Formula, Space group, Functional, Volume of the conventional unit cell (Z = 4) [Å³], Volume per atom [Å³]
monoclinic In3Au2La, "C2/m, No. 12", r2SCAN, 580.6, 24.19